DFT results

At the HSE06 + SOC level, Si0.34375Ge0.625Sn0.03125/Ge0.875Sn0.125 on Ge(110) shows an Ec(Ge0.875Sn0.125) - Ec(Si0.34375Ge0.625Sn0.03125) of -0.170 eV, an Ev(Si0.34375Ge0.625Sn0.03125) - Ev(Ge0.875Sn0.125) of -0.457 eV, a calculated band gap Eg of Si0.34375Ge0.625Sn0.03125 of 0.893 eV and a calculated band gap Eg of Ge0.875Sn0.125 of 0.266 eV.
At the DFT (r2SCAN) level, a dilute Mn solute in YMgAg (space group P-62m) (remark: it replaces Ag; with a chemical potential of -0.63 eV for the replaced atom) shows a solution enthalpy referenced to the pure solute element of 0.29 eV.
According to HSE06 + SOC, electrons as charge carriers in ScInSe2 (space group R3m, rhombohedral) has a Seebeck coefficient (1e+18 cm⁻³ doping, 900 K) of 41 μV K⁻¹, a Seebeck coefficient (1e+19 cm⁻³ doping, 900 K) of -145 μV K⁻¹, a Seebeck coefficient (1e+20 cm⁻³ doping, 900 K) of -297 μV K⁻¹ and a Seebeck coefficient (1e+21 cm⁻³ doping, 900 K) of -142 μV K⁻¹.
At the r2SCAN+rVV10 level, YPaS4 (space group C2/m, monoclinic) shows a conduction-band effective mass of 5.10 m_0.
At the DFT (r2SCAN) level, Nb5Ru (space group C2/m) shows a formation energy from the elements of -0.20 eV per atom.
At the r2SCAN+rVV10 level, Ba2CuAuN (space group P4/mmm, tetragonal) shows a DOS at the Fermi level (SOC included) of 0.56 per eV per atom.
According to DFT (r2SCAN), Y6SeO12 (space group R-3, rhombohedral) (600 K) has a frequency at 50% cumulative lattice thermal conductivity of 72 cm^-1 and a frequency at 90% cumulative lattice thermal conductivity of 177 cm^-1.
At the r2SCAN+U level, InPuO4 (space group Cmmm, orthorhombic) shows a magnitude of the Pu spin magnetic moment with spin-orbit coupling of 2.59 μ_B.
According to hybrid DFT (HSE06), BaCa3Rh6Cu2 (space group R3m, rhombohedral) has an atomic volume of 18.0 Å³/atom.
At the DFT (r2SCAN) level, platinum (Pt) (space group R-3m, rhombohedral) shows a ρ of 21.1 g/cm3. In experiments on Pt (fcc, Fm-3m), the density is 21.4 g/cm³ (293 K).
According to r2SCAN+D4, Ca3BAsO3 (space group P63/mmc) has a softest optical mode frequency at q = 0 (negative if unstable) of 83.19 cm^-1, a mean electronic dielectric constant ε∞ of 4.741, a directionally averaged long-wavelength refractive index of 2.178 and a Δn (ne − no) of -0.124.
According to r2SCAN+rVV10, Rb2CdU2Se6 (space group C2/m, monoclinic) has an average Bader volume of Rb of 29.2 Å^3, an average Bader volume of Cd of 18.8 Å^3, an average Bader volume of U of 20.7 Å^3 and an average Bader volume of Se of 37.2 Å^3.